DFT results

Q: What does hybrid DFT (HSE06) give for Zn2Pb3Te5 [I-4m2] (on the lattice of Zn2Hg3Te5)?
A: The calculated band gap is 0.42 eV.

Task: estimate the DFT (r2SCAN) result for LaFe6Al6 [Immm].
Answer: N_5d(EF) of La in states/(eV·La atom) 0.44, N_4f(EF) of La in states/(eV·La atom) 0.063, N_3d(EF) of Fe in states/(eV·Fe atom) 0.62 and N_3p(EF) of Al in states/(eV·Al atom) 0.25

Q: What does RPBE give for the (010) surface of Co18Ge17B [Cm] (remark: on the Ge11B side of (010), with the saddle 0.30 eV below the gas)?
A: The Ea(H2O(g) dissociative adsorption, RPBE) is 0.00 eV.

Q: What does DFT (r2SCAN) give for SnSiO3 [P2/c]?
A: The highest phonon frequency ω_max is 1162 cm-1, the highest long-wavelength LO phonon frequency ωLO is 1162 cm-1, the mean vibrational frequency is 430 cm-1, the Debye temperature θD from the average phonon frequency is 824 K, the largest phonon band gap is 43 cm-1 and the ZPVE is 79.9 meV atom⁻¹.

Q: What does DFT (r2SCAN) give for Ca2Pt4SnSb3 [P-4m2]?
A: The Drude plasma frequency is 4.68 eV, the vF,rms is 6.26 ×10⁵ m/s, the ρλ is 14.9 ×10⁻¹⁶ Ω m², the minimum unscreened plasma frequency is 3.99 eV, the maximum plasma frequency is 4.99 eV and the resistivity scaling figure of merit ρλ for the best axis is 13.5 ×10⁻¹⁶ Ω m².

Q: What does DFT (r2SCAN) give for Pd2RuF8 [C2/m]?
A: The Vzz(Ru) is 17.5 ×10²¹ V/m², the EFG asymmetry parameter η at the Ru site is 0.13, the Ru NQCC (absolute value) is 194 MHz and the highest nuclear quadrupole resonance frequency of ruthenium is 58.1 MHz.

Q: What does r2SCAN+rVV10 give for Fr2SbBr6 [Fm-3m]?
A: The nearest-neighbour Sb–Br distance is 2.70 Å and the nearest-neighbour Fr–Br distance is 3.85 Å.

Q: What does DFT (r2SCAN) give for Ge3 Ir1 Sr1 [I4mm, tetragonal]?
A: The ħω_p (intraband, unscreened) is 4.09 eV, the minimum Drude plasma frequency over polarization directions is 3.74 eV, the lowest plasmon excitation energy is 16.00 eV, the −Re(ε)/Im(ε) at a wavelength of 633 nm is 0.61, the solar absorptance αs (opaque) is 41 % and the T_vis of a 10 nm film is 36 %.

Q: What does HSE06 + SOC give for electrons as charge carriers in Au2 O7 Se2 [Pba2, orthorhombic]?
A: The Seebeck coefficient (1e+18 cm⁻³ doping, 900 K) is -665 μV K⁻¹, the Seebeck coefficient (1e+19 cm⁻³ doping, 900 K) is -468 μV K⁻¹, the Seebeck coefficient (1e+20 cm⁻³ doping, 900 K) is -275 μV K⁻¹ and the Seebeck coefficient (1e+21 cm⁻³ doping, 900 K) is -113 μV K⁻¹.

Task: estimate the DFT (r2SCAN) result for Fe1 Ga2 Mg1 Ru4 [P4/mmm, tetragonal].
Answer: net magnetization 0.00 μ_B/atom

Task: estimate the r2SCAN+rVV10 result for I-42d ZnSnP2(100) on I4mm Pb2ZrTiO6(110) [perovskite (100)].
Answer: work of separation per unit area 0.43 J m⁻², shortest nearest-neighbour distance across the interface 2.64 Å and interface dipole Δ -0.59 eV

Task: estimate the DFT (r2SCAN) result for ordered Mg2.5Zn0.5In2 [P4/mmm, tetragonal].
Answer: Re εr at 633 nm wavelength -32 and imaginary relative permittivity (2nk) at 633 nm 29